Q: What does DFT (r2SCAN) give for BiCmO3 in C2/m?
A: The Bi-site V$_{zz}$ is -41.5 ×10²¹ V/m², the asymmetry parameter η of the Bi EFG tensor is 0.11, the magnitude of the Bi quadrupole coupling constant is 424 MHz and the Bi NQR frequency ν$_{NQR}$ (highest line) is 70.5 MHz.

Q: What does DFT (r2SCAN) give for CaRhAl$_{4}$Si$_{2}$ in P4/mmm?
A: The Ca-site V$_{zz}$ is 1.19 ×10²¹ V/m², the asymmetry parameter η of the Ca EFG tensor is 0.00, the magnitude of the Ca quadrupole coupling constant is 1.17 MHz, the Ca NQR frequency ν$_{NQR}$ (highest line) is 0.252 MHz, the Rh-site V$_{zz}$ is -4.42 ×10²¹ V/m² and the asymmetry parameter η of the Rh EFG tensor is 0.00.

Task: estimate the r²SCAN+U+rVV10 result for MnIn$_{2}$I$_{4}$ in P2$_{1}$/m.
Answer: Mn-site V$_{zz}$ 1.32 ×10²¹ V/m², asymmetry parameter η of the Mn EFG tensor 0.14, magnitude of the Mn quadrupole coupling constant 10.5 MHz and Mn NQR frequency ν$_{NQR}$ (highest line) 3.14 MHz

Task: estimate the r²SCAN+rVV10 result for FrCmSe$_{2}$ in R-3m.
Answer: Fr-site V$_{zz}$ -36.2 ×10²¹ V/m², asymmetry parameter η of the Fr EFG tensor 0.00, Se-site V$_{zz}$ -0.19 ×10²¹ V/m² and asymmetry parameter η of the Se EFG tensor 0.28

Q: What does DFT (r2SCAN) give for CaPdAu$_{3}$ in Cmcm?
A: The Ca-site V$_{zz}$ is 2.85 ×10²¹ V/m², the asymmetry parameter η of the Ca EFG tensor is 0.41, the magnitude of the Ca quadrupole coupling constant is 2.81 MHz, the Ca NQR frequency ν$_{NQR}$ (highest line) is 0.592 MHz and the asymmetry parameter η of the Pd EFG tensor is 0.98.

Q: What does r²SCAN+rVV10 give for Tl$_{3}$La$_{3}$HfSe$_{8}$ in R-3m?
A: The Tl-site V$_{zz}$ is -6.38 ×10²¹ V/m², the asymmetry parameter η of the Tl EFG tensor is 0.34, the La-site V$_{zz}$ is 6.37 ×10²¹ V/m², the asymmetry parameter η of the La EFG tensor is 0.16, the magnitude of the La quadrupole coupling constant is 31.7 MHz and the La NQR frequency ν$_{NQR}$ (highest line) is 6.78 MHz.

Task: estimate the r²SCAN+rVV10 result for NaLiTe in Pnma.
Answer: Na-site V$_{zz}$ 0.28 ×10²¹ V/m², asymmetry parameter η of the Na EFG tensor 0.13, magnitude of the Na quadrupole coupling constant 0.714 MHz, Na NQR frequency ν$_{NQR}$ (highest line) 0.358 MHz, Li-site V$_{zz}$ 0.012 ×10²¹ V/m² and asymmetry parameter η of the Li EFG tensor 0.48

Q: What does DFT (r2SCAN) give for cubic Laves phase HoIr$_{2}$?
A: The Ho-site V$_{zz}$ is 0.00 ×10²¹ V/m².

Q: What does r²SCAN+rVV10 give for Cd$_{2}$ZrF$_{8}$·6H$_{2}$O in C2/c?
A: The Cd-site V$_{zz}$ is -8.21 ×10²¹ V/m², the asymmetry parameter η of the Cd EFG tensor is 0.63, the Zr-site V$_{zz}$ is 6.16 ×10²¹ V/m², the asymmetry parameter η of the Zr EFG tensor is 0.00, the magnitude of the Zr quadrupole coupling constant is 26.2 MHz and the Zr NQR frequency ν$_{NQR}$ (highest line) is 7.86 MHz.

Task: estimate the r²SCAN+U result for KMnHP$_{3}$O$_{10}$ in C2/c.
Answer: K-site V$_{zz}$ 2.47 ×10²¹ V/m², asymmetry parameter η of the K EFG tensor 0.17, magnitude of the K quadrupole coupling constant 3.60 MHz, K NQR frequency ν$_{NQR}$ (highest line) 1.81 MHz, Mn-site V$_{zz}$ -6.77 ×10²¹ V/m² and asymmetry parameter η of the Mn EFG tensor 0.41

Q: What does DFT (r2SCAN) give for CaNi$_{2}$Ga$_{2}$B in P4/mmm?
A: The B-site V$_{zz}$ is 1.92 ×10²¹ V/m², the asymmetry parameter η of the B EFG tensor is 0.00, the magnitude of the B quadrupole coupling constant is 1.88 MHz and the B NQR frequency ν$_{NQR}$ (highest line) is 0.942 MHz.

Q: What does r²SCAN+U+rVV10 give for KHgCoCl$_{5}$ in C2/c?
A: The K-site V$_{zz}$ is 1.51 ×10²¹ V/m², the asymmetry parameter η of the K EFG tensor is 0.24, the magnitude of the K quadrupole coupling constant is 2.20 MHz, the K NQR frequency ν$_{NQR}$ (highest line) is 1.11 MHz, the Co-site V$_{zz}$ is -1.80 ×10²¹ V/m² and the asymmetry parameter η of the Co EFG tensor is 0.83.